Computed values

Within r²SCAN, europium yttrium selenide (Eu<sub>2</sub>Y<sub>2</sub>Se<sub>5</sub>) in Cmcm is found to have a unit-cell volume of 1011 Å³ and a number of formula units Z of 4. Within GGA-PBEsol, Ta<sub>2</sub>Li<sub>16</sub>As<sub>8</sub>O in R-3 is found to have a unit-cell volume (hexagonal axes, Z = 3) of 1382 Å³ and a volume per atom of 17.06 Å³. Within r²SCAN, SrNiGa3 in I4mm is found to have a unit-cell volume of 191.5 Å³ and a number of formula units Z of 2. Within r²SCAN, cesium sodium aluminum fluoride (Cs<sub>2</sub>NaAlF<sub>6</sub>) in Fm-3m is found to have a unit-cell volume of 632.8 Å³ and a number of atoms in the cell of 40. Sr3MgO4 in Pm-3m was studied in r²SCAN, where its unit-cell volume (Z = 1) equals 126.0 Å³ and its volume per atom equals 15.75 Å³. YGa2AlN4 in R3m was studied in SevenNet-l3i5 (machine-learned potential), where its unit-cell volume (hexagonal axes) equals 254.6 Å³ and its number of formula units Z equals 3. Ag3Te6BrCl2 in P1 was studied in GGA-PBEsol, where its unit-cell volume (Z = 1) equals 339.3 Å³. D022 Pd<sub>3</sub>Ta in I4/mmm was studied in HSE, where its unit-cell volume (8 atoms) equals 120.8 Å³. Within r2SCAN+U, Ag3MnCl6 in P21/c is found to have a unit-cell volume of 440.0 Å³, a number of atoms in the cell of 20 and a volume per atom of 22.00 Å³. platinum carbide (Pt<sub>3</sub>C) in R-3c was studied in HSE, where its unit-cell volume (hexagonal axes, 24 atoms) equals 320.2 Å³. Within r2SCAN+rVV10, C<sub>10</sub>H<sub>14</sub>N<sub>2</sub>O<sub>8</sub>P<sub>2</sub>Zn<sub>2</sub> in P2<sub>1</sub>/c is found to have a unit-cell volume of 775.2 Å³ and a number of formula units Z of 2. YScIn2N4 in I-4m2 was studied in r²SCAN, where its unit-cell volume equals 207.0 Å³ and its number of formula units Z equals 2. ilmenite TiCoO<sub>3</sub> was studied in GGA-PBE, where its unit-cell volume (hexagonal axes) equals 311.0 Å³ and its number of atoms in the cell equals 30. Li<sub>2</sub>Si<sub>4</sub>O<sub>9</sub> in P4<sub>2</sub> was studied in r2SCAN+rVV10, where its unit-cell volume (30 atoms) equals 371.1 Å³. Within r²SCAN, ZrSc<sub>2</sub>CsSbTe<sub>3</sub> in R3m is found to have a unit-cell volume (hexagonal axes) of 740.6 Å³, a number of formula units Z of 3 and a volume per atom of 30.86 Å³. Within GGA-PBE, palladium nickel silicide (PdNiSi<sub>2</sub>) in P2<sub>1</sub>/m is found to have a unit-cell volume of 109.5 Å³, a number of formula units Z of 2 and a volume per atom of 13.69 Å³.